{"compound": "interface between Nb(110) and Al₂O₃(100) (β-gallia type)", "method": "r²SCAN+rVV10", "interface distance d_int [Å]": 2.45}
{"compound": "Re(0001) on ZrO2(111) (baddeleyite structure)", "method": "r²SCAN+rVV10", "interface distance d_int [Å]": 1.39}
{"compound": "interface between Au(001) and rutile-type ZnF₂(110)", "method": "r²SCAN+rVV10", "interface distance d_int [Å]": 2.09}
{"compound": "TiN(001) on LaAlO3(11−20) (rhombohedral perovskite structure)", "method": "r²SCAN+rVV10", "interface distance d_int [Å]": 2.02}
{"compound": "Au(111) on YOF(0001) (rhombohedral oxyfluoride structure)", "method": "r²SCAN+rVV10", "interface distance d_int [Å]": 2.73}
{"compound": "interface between Co(0001) and B-type pentoxide-type Ta₂O₅(100)", "method": "r²SCAN+rVV10", "interface distance d_int [Å]": 1.64}
{"compound": "interface between Bi(0001) and zinc blende-type BAs(110)", "method": "r²SCAN+rVV10", "interface distance d_int [Å]": 2.23}
{"compound": "interface between Ir(111) and CrB-type YSi(111)", "method": "r²SCAN+rVV10", "interface distance d_int [Å]": 1.88}
{"compound": "interface between Os(0001) and BaO-terminated cubic perovskite-type BaTiO₃(001)", "method": "r²SCAN+rVV10", "interface distance d_int [Å]": 3.50}
{"compound": "interface between Ni(001) and ZrO₂(001) (tetragonal zirconia type)", "method": "r²SCAN+rVV10", "interface distance d_int [Å]": 1.57}
{"compound": "Rh(111) on Li2SiO3(100) (lithium metasilicate structure)", "method": "r²SCAN+rVV10", "interface distance d_int [Å]": 2.19}
{"compound": "Rh(111) on Ti2N(111) (anti-rutile structure)", "method": "r²SCAN+rVV10", "interface distance d_int [Å]": 2.11}